Calculated properties

At the r²SCAN+U level, NiThF6 (Fm-3m) shows a me* (DOS) of 44 m_e, a 300 K effective density of conduction-band states NC of 7.2e+21 cm^-3, a gap to the next-higher conduction band in the same spin channel of 0.00 eV, a mh of 20 m_e, a valence-band density-of-states effective mass of 37 m_e and an effective density of states in the valence band at 300 K of 5.6e+21 cm^-3.

At the DFT (r2SCAN) level, Tutton salt Rb2Cu(SO4)2·6H2O shows a me* (DOS) of 14 m_e, a 300 K effective density of conduction-band states NC of 1.3e+21 cm^-3, a gap to the next-higher conduction band in the same spin channel of 0.00 eV, a ΔE from CBM to opposite-spin CBM of 3.06 eV, a valence-band density-of-states effective mass of 13 m_e and an effective density of states in the valence band at 300 K of 1.2e+21 cm^-3.

At the r²SCAN+U level, Mn3Ga2O8 (C2/m) shows a me* (DOS) of 4.0 m_e, a 300 K effective density of conduction-band states NC of 2e+20 cm^-3, a gap to the next-higher conduction band in the same spin channel of 0.08 eV, a mh of 2.8 m_e, a valence-band density-of-states effective mass of 3.7 m_e and an effective density of states in the valence band at 300 K of 1.8e+20 cm^-3.

According to r²SCAN+U, Mg2CoWO6 (R3) has a me* (DOS) of 5.4 m_e, a 300 K effective density of conduction-band states NC of 3.2e+20 cm^-3, a gap to the next-higher conduction band in the same spin channel of 0.09 eV, a mh of 6.5 m_e, a valence-band density-of-states effective mass of 9.5 m_e and an effective density of states in the valence band at 300 K of 7.3e+20 cm^-3.

At the DFT (r2SCAN) level, ScZn3P3 (P6_3/mmc) shows a me* (DOS) of 3.3 m_e, a 300 K effective density of conduction-band states NC of 1.5e+20 cm^-3, an energy separation between the two lowest conduction bands of 0.00 eV, a mh of 0.39 m_e, a valence-band density-of-states effective mass of 0.65 m_e and an effective density of states in the valence band at 300 K of 1.3e+19 cm^-3.

At the r²SCAN+U level, Cd2MnPuO6 (R-3) shows a me* (DOS) of 3.1 m_e, a 300 K effective density of conduction-band states NC of 1.4e+20 cm^-3, a gap to the next-higher conduction band in the same spin channel of 0.13 eV, a ΔE from CBM to opposite-spin CBM of 0.88 eV, a mh of 1.4 m_e and a valence-band density-of-states effective mass of 0.80 m_e.

According to DFT (r2SCAN), Pb3Ga3SbSi2O14 (P321) has a me* (DOS) of 0.53 m_e, a 300 K effective density of conduction-band states NC of 9.6e+18 cm^-3, an energy separation between the two lowest conduction bands of 1.62 eV, a mh of 1.9 m_e, a valence-band density-of-states effective mass of 2.7 m_e and an effective density of states in the valence band at 300 K of 1.1e+20 cm^-3.

According to DFT (r2SCAN), K2Cr2SnS6 (C2/m) has a me* (DOS) of 3.5 m_e, a 300 K effective density of conduction-band states NC of 1.6e+20 cm^-3, a gap to the next-higher conduction band in the same spin channel of 0.00 eV, a mh of 2.8 m_e, a valence-band density-of-states effective mass of 5.9 m_e and an effective density of states in the valence band at 300 K of 3.6e+20 cm^-3.

At the DFT (r2SCAN) level, Ba2YF7 (P2_1/c) shows a me* (DOS) of 0.64 m_e, a 300 K effective density of conduction-band states NC of 1.3e+19 cm^-3, an energy separation between the two lowest conduction bands of 0.37 eV, a valence-band density-of-states effective mass of 19 m_e, an effective density of states in the valence band at 300 K of 2.1e+21 cm^-3 and a splitting of the top two valence bands of 0.00 eV.

According to DFT (r2SCAN), Sr2IrNbO6 (Fm-3m) has a me* (DOS) of 3.6 m_e, a 300 K effective density of conduction-band states NC of 1.7e+20 cm^-3, an energy separation between the two lowest conduction bands of 0.00 eV, a mh of 1.7 m_e, a valence-band density-of-states effective mass of 10 m_e and an effective density of states in the valence band at 300 K of 8.4e+20 cm^-3.

According to r²SCAN+rVV10, CsK2AgCl4 (Cmcm) has a me* (DOS) of 0.52 m_e, a 300 K effective density of conduction-band states NC of 9.5e+18 cm^-3, an energy separation between the two lowest conduction bands of 0.30 eV, a mh of 4.0 m_e, a valence-band density-of-states effective mass of 8.6 m_e and an effective density of states in the valence band at 300 K of 6.3e+20 cm^-3.

At the r²SCAN+rVV10 level, Ca(ClO4)2·4H2O (P-1) shows a me* (DOS) of 0.58 m_e, a 300 K effective density of conduction-band states NC of 1.1e+19 cm^-3, an energy separation between the two lowest conduction bands of 0.77 eV, a mh of 30 m_e, a valence-band density-of-states effective mass of 15 m_e and an effective density of states in the valence band at 300 K of 1.4e+21 cm^-3.

At the DFT (r2SCAN) level, Li4Bi2O5 (P-1) shows a me* (DOS) of 2.8 m_e, a 300 K effective density of conduction-band states NC of 1.2e+20 cm^-3, an energy separation between the two lowest conduction bands of 0.47 eV, a mh of 2.2 m_e, a valence-band density-of-states effective mass of 3.2 m_e and an effective density of states in the valence band at 300 K of 1.4e+20 cm^-3.

At the r²SCAN+rVV10 level, C7H7NO5S (P-1) shows a me* (DOS) of 6.3 m_e, a 300 K effective density of conduction-band states NC of 3.9e+20 cm^-3, an energy separation between the two lowest conduction bands of 0.07 eV, a mh of 5.3 m_e, a valence-band density-of-states effective mass of 7.6 m_e and an effective density of states in the valence band at 300 K of 5.3e+20 cm^-3.

At the r²SCAN+U level, MgFeV(P2O7)2 (P1) shows a me* (DOS) of 33 m_e, a 300 K effective density of conduction-band states NC of 4.8e+21 cm^-3, a gap to the next-higher conduction band in the same spin channel of 0.01 eV, a valence-band density-of-states effective mass of 21 m_e, an effective density of states in the valence band at 300 K of 2.4e+21 cm^-3 and a VB1–VB2 splitting in the spin channel of the VBM of 0.30 eV.

At the DFT (r2SCAN) level, Sr2YbNbO6 (P21/c) shows a me* (DOS) of 33 m_e, a 300 K effective density of conduction-band states NC of 4.8e+21 cm^-3, a gap to the next-higher conduction band in the same spin channel of 0.00 eV, a mh of 17 m_e, a valence-band density-of-states effective mass of 13 m_e and an effective density of states in the valence band at 300 K of 1.1e+21 cm^-3.

According to r²SCAN+U, MnFe3Sn2(PO4)6 (R3) has a me* (DOS) of 18 m_e, a 300 K effective density of conduction-band states NC of 1.9e+21 cm^-3, a gap to the next-higher conduction band in the same spin channel of 0.07 eV, a ΔE from CBM to opposite-spin CBM of 0.06 eV, a valence-band density-of-states effective mass of 17 m_e and an effective density of states in the valence band at 300 K of 1.7e+21 cm^-3.

At the r²SCAN+rVV10 level, LiHgNpCl6 (P312) shows a me* (DOS) of 1.3 m_e, a 300 K effective density of conduction-band states NC of 3.6e+19 cm^-3, a gap to the next-higher conduction band in the same spin channel of 0.04 eV, a mh of 11 m_e, a valence-band density-of-states effective mass of 8.4 m_e and an effective density of states in the valence band at 300 K of 6.1e+20 cm^-3.

According to r²SCAN+rVV10, C8H16N2S4 (P21/c) has a me* (DOS) of 6.1 m_e, a 300 K effective density of conduction-band states NC of 3.8e+20 cm^-3, an energy separation between the two lowest conduction bands of 0.00 eV, a mh of 17 m_e, a valence-band density-of-states effective mass of 14 m_e and an effective density of states in the valence band at 300 K of 1.3e+21 cm^-3.

At the r²SCAN+rVV10 level, CuC10N2H6Br6 (P-1) shows a me* (DOS) of 7.1 m_e, a 300 K effective density of conduction-band states NC of 4.7e+20 cm^-3, a gap to the next-higher conduction band in the same spin channel of 1.49 eV, a ΔE from CBM to opposite-spin CBM of 1.52 eV, a mh of 25 m_e and a valence-band density-of-states effective mass of 9.7 m_e.

At the r²SCAN+U level, Nb2MoO6 (C2/m) shows a me* (DOS) of 3.1 m_e, a 300 K effective density of conduction-band states NC of 1.3e+20 cm^-3, a gap to the next-higher conduction band in the same spin channel of 0.01 eV, a ΔE from CBM to opposite-spin CBM of 0.14 eV, a mh of 4.2 m_e and a valence-band density-of-states effective mass of 4.8 m_e.

According to DFT (r2SCAN), Zn2MnPd2O8 (C2/m) has a me* (DOS) of 2.3 m_e, a 300 K effective density of conduction-band states NC of 8.7e+19 cm^-3, a gap to the next-higher conduction band in the same spin channel of 0.10 eV, a mh of 4.0 m_e, a valence-band density-of-states effective mass of 4.9 m_e and an effective density of states in the valence band at 300 K of 2.8e+20 cm^-3.

According to r²SCAN+rVV10, Cs2BeSiS4 (Fddd) has a me* (DOS) of 1.6 m_e, a 300 K effective density of conduction-band states NC of 5.3e+19 cm^-3, an energy separation between the two lowest conduction bands of 0.00 eV, a mh of 1.9 m_e, a valence-band density-of-states effective mass of 3.5 m_e and an effective density of states in the valence band at 300 K of 1.6e+20 cm^-3.

According to DFT (r2SCAN), LaTiSbO6 (P312) has a me* (DOS) of 1.3 m_e, a 300 K effective density of conduction-band states NC of 3.6e+19 cm^-3, an energy separation between the two lowest conduction bands of 0.67 eV, a mh of 7.7 m_e, a valence-band density-of-states effective mass of 22 m_e and an effective density of states in the valence band at 300 K of 2.7e+21 cm^-3.

At the DFT (r2SCAN) level, BaSrCu2S2F2 (P4mm) shows a me* (DOS) of 0.82 m_e, a 300 K effective density of conduction-band states NC of 1.9e+19 cm^-3, an energy separation between the two lowest conduction bands of 0.07 eV, a mh of 1.4 m_e, a valence-band density-of-states effective mass of 4.3 m_e and an effective density of states in the valence band at 300 K of 2.3e+20 cm^-3.

At the r²SCAN+rVV10 level, BaLaCuTe3 (Pnma) shows a me* (DOS) of 0.61 m_e, a 300 K effective density of conduction-band states NC of 1.2e+19 cm^-3, an energy separation between the two lowest conduction bands of 0.26 eV, a mh of 0.86 m_e, a valence-band density-of-states effective mass of 1.0 m_e and an effective density of states in the valence band at 300 K of 2.6e+19 cm^-3.

According to DFT (r2SCAN), Sr7Y6SF30 (R-3) has a me* (DOS) of 19 m_e, a 300 K effective density of conduction-band states NC of 2e+21 cm^-3, an energy separation between the two lowest conduction bands of 0.00 eV, a valence-band density-of-states effective mass of 26 m_e, an effective density of states in the valence band at 300 K of 3.3e+21 cm^-3 and a splitting of the top two valence bands of 0.00 eV.

At the r²SCAN+rVV10 level, Cs2Pt3US6 (Fmmm) shows a me* (DOS) of 2.1 m_e, a 300 K effective density of conduction-band states NC of 7.7e+19 cm^-3, a gap to the next-higher conduction band in the same spin channel of 0.11 eV, a ΔE from CBM to opposite-spin CBM of 0.61 eV, a mh of 6.9 m_e and a valence-band density-of-states effective mass of 2.7 m_e.

According to DFT (r2SCAN), Na4HF3 (Pm-3m) has a me* (DOS) of 1.7 m_e, a 300 K effective density of conduction-band states NC of 5.6e+19 cm^-3, an energy separation between the two lowest conduction bands of 2.55 eV, a mh of 6.7 m_e, a valence-band density-of-states effective mass of 12 m_e and an effective density of states in the valence band at 300 K of 1e+21 cm^-3.

According to DFT (r2SCAN), LiAg3F4 (Pmn2_1) has a me* (DOS) of 0.69 m_e, a 300 K effective density of conduction-band states NC of 1.4e+19 cm^-3, an energy separation between the two lowest conduction bands of 2.30 eV, a mh of 14 m_e, a valence-band density-of-states effective mass of 27 m_e and an effective density of states in the valence band at 300 K of 3.5e+21 cm^-3.

According to r²SCAN+rVV10, Ba4P2O (I4/mmm) has a me* (DOS) of 0.34 m_e, a 300 K effective density of conduction-band states NC of 5e+18 cm^-3, an energy separation between the two lowest conduction bands of 0.58 eV, a mh of 0.55 m_e, a valence-band density-of-states effective mass of 1.2 m_e and an effective density of states in the valence band at 300 K of 3.2e+19 cm^-3.

According to r²SCAN+rVV10, Ba2GeS5 (Cm) has a me* (DOS) of 1.8 m_e, a 300 K effective density of conduction-band states NC of 6e+19 cm^-3, an energy separation between the two lowest conduction bands of 0.82 eV, a mh of 1.2 m_e, a valence-band density-of-states effective mass of 2.6 m_e and an effective density of states in the valence band at 300 K of 1e+20 cm^-3.